## hafnium oxide (100) (Pca2_1) grown on orthorhombic zirconia(100)
r²SCAN+rVV10 with HSE06 band edges results
valence band lineup (film measured from the substrate): -0.10 eV
conduction band lineup (film measured from the substrate): 0.44 eV

## cubic gallium arsenide (110) grown on cubic zinc selenide (110)
r²SCAN+rVV10 with HSE06 band edges results
valence band lineup (film measured from the substrate): 1.03 eV
conduction band lineup (film measured from the substrate): -0.01 eV
expt.: the interface of GaAs with ZnSe: valence band offset 0.96 eV (in size, (110) face, ZnSe grown on GaAs (110) at 300 C, XPS), conduction band offset 0.05 eV (in size, crystalline ZnSe on GaAs(100), photoemission)

## hexagonal gallium(II) sulfide (0001) grown on indium monoselenide (0001) (P6_3/mmc)
r²SCAN+rVV10 with HSE06 band edges results
valence band lineup (film measured from the substrate): -0.370 eV
conduction band lineup (film measured from the substrate): 0.786 eV

## F-43m InP(110) on C2221 Y3TaO7(100)
r²SCAN+rVV10 with HSE06 band edges results
valence band lineup (film measured from the substrate): 1.99 eV
conduction band lineup (film measured from the substrate): -1.69 eV